DFT results

SCAN+rVV10 predicts that tetragonal intermetallic MoNi2Al (P4/mmm) has a DOS near EF (about ±0.2 eV) of 0.760 states/eV per atom and a Fermi-surface average of vF of 3.839 10⁵ m/s.
r2SCAN predicts that rhombohedral C3MnN3Na (R-3) has an average Na Bader charge of 0.90 e, an average Mn Bader charge of 1.44 e, an average C Bader charge of 0.80 e and an average N Bader charge of -1.58 e.
r2SCAN predicts that tetragonal hafnium copper silicide HfCuSi2 (P4/nmm) (+2.4% biaxial strain in the (001) plane) has a unit cell dimension a of 3.751 Å, a unit-cell edge length c of 8.765 Å, a density of 8.031 g/cm3, an average nearest-neighbor distance ⟨dNN⟩ of 2.556 Å, a shortest Hf nearest-neighbour distance of 2.773 Å and a d_max from Hf to its first coordination shell of 2.974 Å. In the lab, unstrained HfCuSi2 (AsCuSiZr type, P4/nmm) shows a = 3.732, c = 8.99 Å (X-ray diffraction).
r2SCAN gives trigonal intermetallic Ni2Cu (P-3m1) a 3d orbital population per Ni atom (occupied states) of 8.8, an occupied Ni 3d band centre relative to EF of -2.15 eV, a 3d orbital population per Cu atom (occupied states) of 9.8 and an occupied Cu 3d band centre relative to EF of -3.06 eV.